DFT results

| Crystal | Space group | Case | Method | Relative energy taking the P1 atomic ordering with 67% unlike-species pairs as zero [meV atom⁻¹] |
|---|---|---|---|---|
| Ag2CdGeTe3S | P1 | P1 chemical order, 50% hetero-pairs | r²SCAN | 9.094 |